- FrAs2 (space group C2/m): r2SCAN+rVV10 average Bader volume of Fr 41.6 Å3, average Bader volume of As 31.1 Å3
- Rb2PtTeS (space group Imm2): r2SCAN+rVV10 average Bader volume of Rb 27.8 Å3, average Bader volume of Pt 26.6 Å3, average Bader volume of Te 38.8 Å3, average Bader volume of S 29.4 Å3
- Sr3Fe3N5 (space group P-1): r2SCAN meta-GGA average Bader volume of Sr 17.5 Å3, average Bader volume of Fe 10.1 Å3, average Bader volume of N 15.9 Å3
- TaV4W (space group F-43m): r2SCAN meta-GGA average Bader volume of Ta 16.6 Å3, average Bader volume of V 12.2 Å3, average Bader volume of W 21.5 Å3
- Ir2ZnGe (space group P4/mmm): r2SCAN meta-GGA average Bader volume of Ir 17.3 Å3, average Bader volume of Zn 9.3 Å3, average Bader volume of Ge 11.3 Å3
- MnSn2F6 (space group C2/c): r2SCAN+U average Bader volume of Mn 11.0 Å3, average Bader volume of Sn 26.3 Å3, average Bader volume of F 15.2 Å3
- Cs3Y2ScS6 (space group C2/m): r2SCAN+rVV10 average Bader volume of Cs 34.1 Å3, average Bader volume of Y 14.6 Å3, average Bader volume of Sc 10.6 Å3, average Bader volume of S 31.5 Å3
- Mn4Ta2O9 (space group Cc): r2SCAN+U average Bader volume of Mn 10.2 Å3, average Bader volume of Ta 9.2 Å3, average Bader volume of O 12.9 Å3
- Cu2Fe3V(PO4)6 (space group P1): r2SCAN+U average Bader volume of Cu 10.4 Å3, average Bader volume of Fe 7.5 Å3, average Bader volume of V 6.3 Å3, average Bader volume of P 2.8 Å3, average Bader volume of O 14.9 Å3
- Ba(XeF2)5(AsF6)2 (space group Fmmm): r2SCAN meta-GGA average Bader volume of Ba 23.1 Å3, average Bader volume of As 5.0 Å3, average Bader volume of Xe 33.8 Å3, average Bader volume of F 15.4 Å3
- NaNi(SO4)F (space group C2/c): r2SCAN+U average Bader volume of Na 8.3 Å3, average Bader volume of Ni 8.8 Å3, average Bader volume of S 3.4 Å3, average Bader volume of O 14.4 Å3, average Bader volume of F 12.4 Å3
- Cr2O3 (space group Pbcn): r2SCAN+U average Bader volume of Cr 7.8 Å3, average Bader volume of O 10.5 Å3
- C2H2BrN3 (space group Pbca): r2SCAN+rVV10 average Bader volume of C 8.0 Å3, average Bader volume of H 3.8 Å3, average Bader volume of N 14.5 Å3, average Bader volume of Br 34.1 Å3
- Ag2ScInSe4 (space group I-4): r2SCAN+rVV10 average Bader volume of Ag 23.8 Å3, average Bader volume of Sc 12.7 Å3, average Bader volume of In 20.8 Å3, average Bader volume of Se 34.5 Å3
- WPt6Cu (space group P4/mmm): r2SCAN meta-GGA average Bader volume of W 12.2 Å3, average Bader volume of Pt 16.0 Å3, average Bader volume of Cu 10.4 Å3
- BaPt2Ge2 (space group I4/mmm): r2SCAN meta-GGA average Bader volume of Ba 24.3 Å3, average Bader volume of Pt 25.0 Å3, average Bader volume of Ge 16.7 Å3
- cubic Ni3B7O13Cl boracite: r2SCAN+U average Bader volume of Ni 10.6 Å3, average Bader volume of B 1.1 Å3, average Bader volume of O 11.3 Å3, average Bader volume of Cl 28.4 Å3
- NiRhNbO6 (space group P4_2nm): r2SCAN+U average Bader volume of Ni 8.4 Å3, average Bader volume of Rh 10.2 Å3, average Bader volume of Nb 8.9 Å3, average Bader volume of O 11.6 Å3